crystal  symmetry  functional  remark  result
IrO(Se2O5)(SeO3)  No. 9  r2SCAN+rVV10  -  theoretical direct band gap 0.18 eV
Tl2Ba3PuO9  No. 164  DFT (r2SCAN)  -  theoretical direct band gap 0.66 eV
C10H14Cl2F5N3Ti  No. 15  r2SCAN+rVV10  -  theoretical direct band gap 2.17 eV
RbAg5Cl8  No. 2  hybrid DFT (HSE06)  -  theoretical direct band gap 0.57 eV
BaV6O11  P63/mmc  r2SCAN+U  -  theoretical direct band gap 0.40 eV
dehydroxylated pyrophyllite (Al2Si4O11)  -  GW (G0W0 from r2SCAN)  -  theoretical direct band gap 7.96 eV; quasiparticle renormalization factor Z at the VBM 0.81; quasiparticle renormalization factor Z at the CBM 0.88
C14H6N2O4  P-1  hybrid DFT (HSE06)  -  theoretical direct band gap 2.49 eV; theoretical Eg (with SOC) 2.43 eV
KTl2SbBr6  No. 146  hybrid DFT (HSE06)  -  theoretical direct band gap 3.50 eV; theoretical Eg (with SOC) 3.31 eV; theoretical direct gap Eg,dir with spin-orbit coupling included 3.31 eV
Cs2FeCr(CN)6  No. 225  hybrid DFT (HSE06)  -  theoretical direct band gap 1.86 eV
PrMn2O5  No. 55  hybrid DFT (HSE06)  4f levels left out  theoretical direct band gap 3.15 eV
Rb3Y3PuO8  No. 166  r2SCAN+U  -  theoretical direct band gap 2.06 eV; theoretical Eg (with SOC) 1.74 eV
ZnP4O11  No. 14  DFT (r2SCAN)  -  theoretical direct band gap 5.84 eV
Bi(AsF6)F2  No. 11  hybrid DFT (HSE06)  -  theoretical direct band gap 6.28 eV; theoretical Eg (with SOC) 5.66 eV; theoretical direct gap Eg,dir with spin-orbit coupling included 5.79 eV
C18H14BrN3O2S  P-1  hybrid DFT (HSE06)  -  theoretical direct band gap 3.16 eV; theoretical Eg (with SOC) 3.14 eV
FeThCl6  No. 15  hybrid DFT (HSE06)  -  theoretical direct band gap 3.79 eV; theoretical Eg (with SOC) 3.77 eV
C22H14N4O4  No. 2  hybrid DFT (HSE06)  -  theoretical direct band gap 1.98 eV; theoretical Eg (with SOC) 1.98 eV